PBE gives the (010) BaAg$_2$TiSe$_4$ surface (space group #23) (3.7 Å thick layer) (remark: doubtful: it includes the strain energy of another functional's geometry) a surface energy of 0.16 J/m².

r²SCAN+rVV10 gives the (11$\bar{2}$0) MAX-phase Zr$_2$GaC surface a surface energy of 2.21 J/m².